Calculated properties

Compound & Symmetry & Functional & Result \\
\hline
Na$_{5}$RbAs$_{2}$ & Immm & hybrid DFT (HSE06) & unit-cell volume 512.4 Å³; number of formula units Z 2 \\
beta-Al2Te3 & P21/c & r2SCAN+rVV10 & unit cell volume (40 atoms) 1330 Å³ \\
HfTe2 & P-3m1 & optB86b-vdW & unit-cell volume 89.37 Å³; number of formula units Z 1 \\
NiSrC & P-1 & DFT (r2SCAN) & conventional cell volume 451.2 Å³; number of formula units Z 8; volume per atom 18.80 Å³ \\
NiHf$_{3}$Si$_{3}$ & C2/m & DFT (r2SCAN) & volume of the unit cell 444.6 Å³; number of atoms in the cell 28 \\
InNi$_{2}$CoSb & P3m1 & DFT-LDA & cell volume 73.35 Å³; number of atoms in the cell 5 \\
SnMg$_{2}$SiN$_{4}$ & I-4 & DFT (r2SCAN) & unit cell volume 194.9 Å³; number of formula units Z 2 \\
Sn$_{2}$CdPbSe$_{4}$ & P2/m & DFT (r2SCAN) & volume of the unit cell 214.4 Å³; number of atoms in the cell 8 \\
Ba4ZnAg3Pb4 & Imm2 & DFT (PBEsol) & unit-cell volume (Z = 2) 760.5 Å³; volume per atom 31.69 Å³ \\
ThCr2Si2-type Pd$_{2}$BaAs$_{2}$ & - & DFT (PBE) & volume of the unit cell 217.7 Å³; number of formula units Z 2 \\
arsenopyrite-type FeAsSe & - & r2SCAN+rVV10 & unit-cell volume 187.7 Å³; number of atoms in the cell 12; volume per atom 15.64 Å³ \\
NbTeF2 & C2/m & r2SCAN+rVV10 & cell volume V 1181 Å³; number of formula units Z 16 \\
Pt$_{6}$CrNb & P4/mmm & SevenNet-l3i5 (machine-learned potential) & unit-cell volume 125.4 Å³; number of atoms in the cell 8; volume per atom 15.68 Å³ \\
Cd$_{3}$Cu$_{2}$Ge$_{2}$S$_{8}$ & P-4 & DFT (r2SCAN) & unit cell volume 329.1 Å³; number of atoms in the cell 15 \\
In2BiAs & P-4m2 & DFT (PBEsol) & volume of the unit cell 131.3 Å³; number of formula units Z 1 \\
TiInCN & R3m & DFT (PBE) & unit cell volume (hexagonal axes) 141.0 Å³; number of formula units Z 3; volume per atom 11.75 Å³ \\